CaHf2WO8 [Cmmm] / r2SCAN meta-GGA / highest polar LO phonon frequency 811 1/cm
RuAsSe [P2_1/c] / r2SCAN shifted to the HSE06 gap / theoretical offset of the absorption onset above the band gap 0.42 eV / absorption threshold for vertical transitions at α = 10 μm⁻¹ 1.79 eV / linear absorption coefficient (direct transitions, 589 nm) 23 per μm / ideal solar cell efficiency for a 0.5 μm thick absorber with direct absorption only 20.6 %
4H-SnS2 [P6_3mc], under uniaxial strain of +2% in the [11-20] direction / MACE-MPA-0+D3(BJ) (machine-learned potential) / volume 22.4 A^3/atom
K4PbO4 [P-1] / r2SCAN meta-GGA / distance to the convex hull 0.0 meV per atom / cohesion energy 3.36 eV atom⁻¹ / D_calc 3.79 g/cm^3 / formation energy per atom including spin-orbit coupling -1.387 eV atom⁻¹
C15 ScFe2 / r2SCAN meta-GGA / DOS at the Fermi level 0.63 per eV per atom
K4OsO4 [C2/m] / r2SCAN meta-GGA / me* 15.00 m_e
CMo2 [P-3m1] / DFT (PBEsol) / min. optical phonon freq. at Γ (imag. as negative) 200.9 1/cm
PbTe [P6_3/mmc], under uniaxial strain of +1.6% in the [11-20] direction / HSE06 hybrid DFT / theoretical VBM–CBM gap 0.34 eV [observed: unstrained PbTe (rock salt, Fm-3m): band gap = 0.32 eV (300 K)]
Sn2Sb2Se5 [P-3m1] / r2SCAN+rVV10 / formation energy per atom -0.34 eV atom⁻¹ [observed: Sn2Sb2Se5 (phase not stated): formation enthalpy = -338.6 kJ/mol (298 K, EMF)]
Be2SnSiP4 [I-4], (1 0 0) surface plane, t_film = 10.5 Å / r2SCAN+rVV10 / VBM depth below vacuum 5.13 eV
YOBr/WS2 heterobilayer / HSE06 with r2SCAN's spin-orbit shift / theoretical band gap Eg of WS2 2.04 eV / theoretical band gap Eg of YOBr 5.89 eV
TaMo2Se4S2 [R3m] / HSE06 hybrid DFT / theoretical VBM–CBM gap 0.00 eV
La3ZnAl3Ge2 [P-62m] / r2SCAN meta-GGA (remark: metallic, and in good metals electrons carry most of the heat) / B/G 2.70 / longitudinal sound velocity vL 4.31 km s⁻¹ / transverse speed of sound 2.15 km s⁻¹ / Debye-averaged speed of sound 2.41 km s⁻¹ / Debye temp. 252 K / glass limit of κ_lat 0.59 W/m-K
In2Se2S [I41md] / r2SCAN+rVV10 / slope of ω(P) for the highest-energy phonon 1.2 cm-1/GPa / mode Grüneisen parameter of the highest-frequency phonon 0.07 / smallest Gruneisen parameter of phonon modes at 50 cm-1 and above -0.4 / B 20 GPa
SrRhPtGa2 [I-4m2] / r2SCAN meta-GGA / wavelength of the reflectance dip 700 nm / R at the reflectance dip 55 %
La5C2Cl9 [P-1] / r2SCAN meta-GGA / formation energy per atom -2.30 eV atom⁻¹
Mg2Sc2Au3Zn [P-4m2] / r2SCAN meta-GGA / lattice constant a 4.676 Å / c lattice constant 6.640 Å
VFeB4 [P6/mmm] / r2SCAN meta-GGA / formation energy per atom -0.38 eV atom⁻¹
RbLiLa2Se4 [Cmcm] / r2SCAN+rVV10 shifted to the HSE06 gap / theoretical offset of the absorption onset above the band gap 0.45 eV / absorption threshold for vertical transitions at α = 10 μm⁻¹ 3.15 eV / linear absorption coefficient (direct transitions, 589 nm) 0.00 per μm / ideal solar cell efficiency for a 0.5 μm thick absorber with direct absorption only 5.9 %
BaGa4Te7 [Pmn2_1] / r2SCAN+rVV10 / compression modulus 24 GPa
C26H34Cl2N6O4 [P-1] / r2SCAN+rVV10 / energy separation between the two highest valence bands 0.08 eV
Rh(001) on Ca-terminated orthorhombic perovskite-structured CaSnO3(010) / r2SCAN+rVV10 / metal–substrate distance 2.23 Å
Mn3Pd12Ag [P4/mmm] / r2SCAN meta-GGA / volume scaling exponent of the magnetic moment 0.25 / bulk modulus B 161 GPa
Zn3Se2S [Cc], V_Se center, Wyckoff position 4a (0.38, 0.25, 0.63) / r2SCAN with HSE06 band edges (remark: further charges may be stable) / (+2/0) CTL above the VBM 1.42 eV / (+2/0) CTL below the CBM 1.25 eV
Rh2PtIn [I4/mmm] / r2SCAN meta-GGA / volume magnetization μ0M 0.16 T / DOS spin polarization at EF 26 %
monoclinic HfO2 [P21/c], Lu on Hf's site next to interstitial Li / r2SCAN meta-GGA (remark: some electrons of Lu_Hf–Li_i(-2) may be the host's own; some electrons of Li_i(-1) may be the host's own) / complex binding energy for Lu_Hf⁻¹ + Li_i⁻¹ → (Lu_Hf-Li_i)⁻² (positive = bound) -0.04 eV
SrLa2TaO6 [R-3] / r2SCAN meta-GGA / volume 15.4 A^3/atom
WSSe [Pm], 2D form, number of layers: 4 / rVV10 / cleavage energy 0.49 J m⁻²
Ag3(O2)F2 [C2/m] / r2SCAN meta-GGA / EFG tensor eigenvalue Vzz for O 23.3 ×10²¹ V/m² / ηQ(O) 0.10 / magnitude of CQ(O) 14.4 MHz / highest pure quadrupole resonance frequency of oxygen 4.31 MHz / EFG tensor eigenvalue Vzz for F -4.78 ×10²¹ V/m² / ηQ(F) 0.02
(SF3)(BF4) [P213] / HSE06 hybrid DFT / theoretical VBM–CBM gap 7.71 eV
cristobalite-type BAsO4 [I-4] / r2SCAN+rVV10 / electron effective mass for density of states calculations 0.64 m_e / hole density-of-states effective mass 8.75 m_e / smallest vertical gap to the next band up among states near the conduction band edge 2.93 eV / electron effective mass in the lightest direction 0.60 m_e / electron effective mass in the heaviest direction 0.68 m_e / splitting between the spin-up and spin-down conduction band minima 0.00 eV
SrAuIn2Ge [I4mm], under uniaxial strain of +1% in the [110] direction / DFT (PBEsol) / min. optical phonon freq. at Γ (imag. as negative) 51.63 1/cm